Within DFT (PBEsol), Ca2Fe2P2CN (space group Imma, orthorhombic) is found to have a unit cell volume (32 atoms) of 432.4 Å³.
Mg2ScNbO6 (space group R3) was studied in r2SCAN meta-GGA, where its conventional cell volume (hexagonal axes, Z = 3) equals 329.1 Å³ and its volume per atom equals 10.97 Å³.
Within r2SCAN meta-GGA, Ca6VO8 (space group Fm-3m, cubic) is found to have a unit cell volume of 828.6 Å³, a number of formula units Z of 4 and a volume per atom of 13.81 Å³.
MgSn(BO3)2 (space group R-3) was studied in r2SCAN meta-GGA, where its volume of the unit cell (hexagonal axes, Z = 3) equals 287.4 Å³.
SrSi (space group Cmcm) was studied in r2SCAN meta-GGA, where its unit cell volume equals 221.4 Å³ and its number of atoms in the cell equals 8.
Within DFT (PBE), orthorhombic iridium monosilicide is found to have a conventional cell volume of 115.3 Å³ and a number of formula units Z of 4.
2H-silicon carbide was studied in DFT-LDA, where its unit-cell volume (Z = 2) equals 40.49 Å³.
paraelectric lithium niobate was studied in DFT (PBEsol), where its cell volume (hexagonal axes) equals 317.4 Å³, its number of formula units Z equals 6 and its volume per atom equals 10.58 Å³.
Within r2SCAN+rVV10, BaCu2TiS4 (space group Pbcm, orthorhombic) is found to have a volume of the unit cell (32 atoms) of 694.4 Å³.
Within DFT (PBEsol), RuPd4PtSi3 (space group Amm2, orthorhombic) is found to have a volume of the conventional unit cell (Z = 2) of 252.0 Å³.
MnCo7 (space group P4/mmm) was studied in DFT (PBEsol), where its conventional cell volume equals 82.53 Å³, its number of atoms in the cell equals 8 and its volume per atom equals 10.32 Å³.
Au2ZnSiO4 (space group I-4, tetragonal) was studied in HSEsol, where its unit cell volume (Z = 2) equals 204.8 Å³.
Within PBE+D3(BJ), β-Sn (space group I41/amd) is found to have a unit cell volume of 108.0 Å³, a number of atoms in the cell of 4 and a volume per atom of 26.99 Å³.
Within DFT (PBEsol), PdPb2 (space group I4/mcm) is found to have a cell volume V of 274.8 Å³ and a number of formula units Z of 4.
Within r2SCAN+SOC, La3In2Al (space group P-3m1, trigonal) is found to have a conventional cell volume of 179.8 Å³ and a number of atoms in the cell of 6.
LiRhSe2 (space group R-3m, rhombohedral) was studied in r2SCAN meta-GGA, where its cell volume V (hexagonal axes, 12 atoms) equals 219.9 Å³ and its volume per atom equals 18.32 Å³.